First-principles data

TiGeTe6 (C2/m) by r²SCAN+rVV10 -> electron density of states mass 0.59 m_e, effective density of conduction states at 300 K 1.1e+19 per cm³, distance to the next conduction band 0.27 eV, hole mass 0.32 m_e, hole density of states mass 1.5 m_e, effective density of valence states at 300 K 4.8e+19 per cm³
AuInO$_2$ (P6$_3$/mmc, hexagonal) by DFT-r2SCAN -> electron density of states mass 0.41 m_e, effective density of conduction states at 300 K 6.5e+18 per cm³, distance to the next conduction band 0.85 eV, hole mass 0.78 m_e, hole density of states mass 4.3 m_e, effective density of valence states at 300 K 2.2e+20 per cm³